Calculated properties

RbTe (Pbam) / MACE-MPA-0 (machine-learned potential) / conventional cell volume (8 atoms) 344.1 Å³ / volume per atom 43.02 Å³
KBrCl2 (R-3m) / HISS / conventional cell volume (hexagonal axes) 352.7 Å³ / number of atoms in the cell 12 / volume per atom 29.39 Å³
CoPdNi (I4mm) / DFT-PBE / conventional cell volume (Z = 2) 74.92 Å³ / volume per atom 12.49 Å³
PbSn3Te4 (Cmmm) / WC / conventional cell volume 514.6 Å³ / number of atoms in the cell 16
KCd₂ScTe₄ (P3̄m1) / DFT-r2SCAN / conventional cell volume 273.0 Å³ / number of atoms in the cell 8
Cs₂TlGaTe₄ (I4̄2m) / DFT-r2SCAN / conventional cell volume 637.6 Å³ / number of formula units Z 2
ZnPbAsSb (Cc) / DFT-HSE06 / conventional cell volume 476.9 Å³ / number of formula units Z 4
IrAgCu2 (P4/mmm) / DFT-r2SCAN / conventional cell volume 53.91 Å³ / number of atoms in the cell 4 / volume per atom 13.48 Å³